DFT results

- SrCaAl (P4/nmm): PBEsol min. optical phonon freq. at Γ (imag. as negative) 75.33 cm⁻¹
- Ag2HfF6 (P-62m): r²SCAN electron DOS effective mass 0.55 m_0, N_c at 300 K 1e+19 cm⁻³, spacing of the two lowest CBs 3.24 eV, m_h 12 m_0, m_h* (DOS) 31 m_0, effective DOS N_v (T = 300 K) 4.2e+21 cm⁻³
- sulvanite Cu₃S₄V, interstitial sulfur: r2SCAN with HSE06 band edges charge-state transition level (+1/0) referenced to the VBM 0.35 eV, donor ionization energy (+1/0) 1.69 eV, acceptor ionization energy (0/-1) 1.64 eV, charge-state transition level (0/-1) under the CBM 0.40 eV
- C5H5BO4 (P21/c): vdW-DF (remark: doubtful) CBM effective mass 6.51 m_0
- TiAl(101)/N-ended antiperovskite-type Ti₃AlN(001): r2SCAN+rVV10 interfacial work of separation 3.04 J m-2, W_ad (capped at 2γ_metal) 3.04 J m-2, wetting angle 61 °, vertical distance across the interface 2.04 Å
- Ac2ZrP2N6 (R-3m): HSE06 calculated band gap 2.69 eV
- triclinic B₂O₅Pb₂ (P1), electrons: HSE06+SOC thermopower at 600 K for a doping level of 1e+18 cm⁻³ -632 μV K⁻¹, thermopower at 600 K for a doping level of 1e+19 cm⁻³ -434 μV K⁻¹, thermopower at 600 K for a doping level of 1e+20 cm⁻³ -242 μV K⁻¹, thermopower at 600 K for a doping level of 1e+21 cm⁻³ -77 μV K⁻¹
- LaPdIn4 (Cmcm): r²SCAN free-carrier plasma frequency 4.1 eV, ⟨v_F²⟩^(1/2) 0.69 ×10⁶ m/s, D(E_F) including both spins 0.33 per eV per atom, EPC constant λ 0.36, transport EPC parameter 0.36, energy below which phonons contribute 50% of the transport coupling constant λ_tr 9.1 meV
- rhombohedral BiAlO3 (R3c): r²SCAN (remark: signs depend on the cell's orientation) electro-optic tensor element r51 15.2 pm/V, electro-optic tensor element r33 12.2 pm/V, electro-optic tensor element r13 10.3 pm/V, electro-optic tensor element r22 5.20 pm/V
- BaCo2Si2O7 (C2/c), at 300 K: r2SCAN+U lattice contribution to the thermal conductivity 1.7 W/m-K, phonon thermal conductivity of the isotopically pure crystal 1.7 W/m-K, lattice thermal conductivity at a crystallite size of 100 nm 1.4 W/m-K, lattice thermal diffusivity α_L 0.77 mm²/s, constant-volume heat capacity 2.21 MJ/(m³ K), heat-capacity-weighted mean anharmonic linewidth relative to frequency (%) 3.0
- P-3m1 La2O2Se(0001) on I41/a HfGeO4(001): r2SCAN+rVV10 interfacial work of separation 0.941 J m-2, shortest distance across the interface 1.97 Å, potential step due to the interface dipole -1.10 eV
- LaCoNiGa5 (Imm2): HSE06 calculated band gap 0.00 eV
- GaS (Pnnm), started as P21/c: PBEsol enthalpy of formation -0.60 eV atom⁻¹; vs measured: GaS (P63/mmc): formation enthalpy = -209.3 kJ/mol (298 K)
- Ti2Ge3Si (C2221), (001) surface, ending in TiGe2 over TiGeSi and, on the other side, ending in TiGeSi over TiGe2: r²SCAN avg. surface energy γ_s 1.74 J m-2, mean surface stress (f_xx + f_yy)/2 (tension positive) 2.9 N/m
- monoclinic Cl₈CsRb₂Zr (P2/m): r2SCAN+rVV10 hole mass along the a-axis 0.10 m_0
- tetragonal NO₂PaSr (I4/mcm): r²SCAN effective hole mass parallel to the ab plane 4.0 m_0, effective mass of holes in the c direction 0.38 m_0
- hexagonal Mn₃SSe₂ (P6̄m2): r2SCAN+rVV10 maximum atomic magnetic moment μ_max 4.32 Bohr magnetons, spontaneous magnetization 0.00 T, FM stabilisation energy against the most favourable competing order -142 meV per magnetic atom
- a-Se₄₂Ge₃₆S₂₂: r2SCAN with HSE06's shift (remark: a learned potential made the glass) n (λ = 1550 nm) 2.427
- Zr2FePdSb2 (I-42d), holes: r2SCAN+SOC (remark: The undoped crystal's own electrons and holes change the coefficient by 10 μV/K or more up to 10¹⁸ per cm³ at 600 K and up to 10¹⁹ at 900 K, and the second set's often at heavier doping and lower temperature too. Those values, of which some even have their sign reversed, hang on the gap, and on giving electrons and holes the same relaxation time. HSE06 gives these bands a gap of 1.12 eV) thermopower at 900 K for a doping level of 1e+18 cm⁻³ -1 μV K⁻¹, thermopower at 900 K for a doping level of 1e+19 cm⁻³ 483 μV K⁻¹, thermopower at 900 K for a doping level of 1e+20 cm⁻³ 435 μV K⁻¹, thermopower at 900 K for a doping level of 1e+21 cm⁻³ 241 μV K⁻¹
- orthorhombic GeHfNa₂O₅ (Cmc2₁): DD-RSH-CAM with spin-orbit coupling calculated band gap 6.98 eV
- orthorhombic Al₉HfNbW (Fmm2): PBEsol min. optical phonon freq. at Γ (imag. as negative) 102.5 cm⁻¹
- orthorhombic CGe₄SiSn₂ (Fmm2), uniaxial strain ε = +2.4% along [001]: PBEsol min. optical phonon freq. at Γ (imag. as negative) 70.85 cm⁻¹
- monoclinic GaInO₄Zn (P2/m), gallium-site vacancy next to a nitrogen-on-oxygen substitution, ordered alloy structure: HSE06 (remark: the host may rearrange around N_O–v_Ga(+4); N_O–v_Ga(+4) may not be converged; N_O(+4) may not be converged; the host may rearrange around v_Ga(0); v_Ga can rearrange into a lower defect) complex binding energy (isolated defects minus complex) for N_O⁺⁴ + V_Ga⁰ -> (N_O-V_Ga)⁺⁴ 5.78 eV
- cubic CoGaHfNi (F4̄3m), (110) facet, d_slab = 6.3 Å: r²SCAN E_vac − E_F 4.26 eV